DFT results

RPA@r2SCAN predicts that N (P42/mnm) has a total energy with respect to the P63/mmc structure of -3.14 meV/atom.